DFT results

Within r2SCAN meta-GGA, trigonal TaRe2C2 (P-3m1) is found to have a magnetic moment of 0.00 μB per formula unit.
Within r²SCAN+rVV10, orthorhombic Ta3AlC (Cmcm) is found to have a net magnetic moment of 0.00 μB per formula unit.
monoclinic Ni2SiAs (P2_1/m) was studied in GGA-PBE, where its magnetic moment per formula unit equals 0.00 μB.
rhombohedral NbBe3 (R-3m) was studied in r²SCAN+rVV10, where its net magnetic moment equals 0.00 μB per formula unit.
Within r2SCAN meta-GGA, orthorhombic silver indium sulfide (Pna2_1) is found to have a magnetic moment per formula unit of 0.00 μB.
Within r²SCAN+rVV10, Rb2CdSnTe4 (I-42m) is found to have a magnetic moment of 0.00 μB per formula unit.
orthorhombic YFe (Pnma) was studied in r2SCAN meta-GGA, where its magnetic moment equals 0.00 μB/formula unit.
Within r²SCAN+rVV10, KSnAs (P63mc) is found to have a magnetic moment per formula unit of 0.00 μB.
Cr2Ru2Ge (R-3m) was studied in GGA-PBEsol, where its total spin moment equals 0.31 μB/formula unit.
cubic FeGa (Pm-3m) was studied in r2SCAN meta-GGA, where its magnetic moment per formula unit equals 2.25 μB.
monoclinic Al2TeS5 (C2/m) was studied in r²SCAN+rVV10, where its magnetic moment equals 0.00 μB per formula unit.
tetragonal Sc2S (P4/nmm) was studied in r2SCAN meta-GGA, where its net moment equals 0.37 μB per formula unit.
Ni5Ge2Si3 (P21/c) was studied in r2SCAN meta-GGA, where its net magnetic moment per formula unit equals 0.00 μB.
NaCdAlF6 (Pnma) was studied in r2SCAN meta-GGA, where its magnetic moment equals 0.00 μB per formula unit.
ThCo2As2 (P4/nmm) was studied in r2SCAN meta-GGA, where its total magnetic moment equals 0.00 μB per formula unit.
trigonal Sc3Mg2Mo6In4C6 (P-3c1) was studied in r2SCAN meta-GGA, where its total spin moment equals 0.00 μB per formula unit.